First-principles data

Compound & Space group & Functional & Electron DOS mass m_de [m_0] & Conduction-band effective DOS at 300 K [cm⁻³] & Energy difference between the first and second conduction bands [eV] & Valence-band hole effective mass [m_0] & Hole DOS mass m_dh [m_0] & N_V (300 K) [cm⁻³] \\
\hline
lithium strontium lead bromide Li2SrPbBr6 & R3, rhombohedral & r²SCAN+rVV10 & 0.89 & 2.1e+19 & 0.89 & 2.2 & 5.7 & 3.4e+20 \\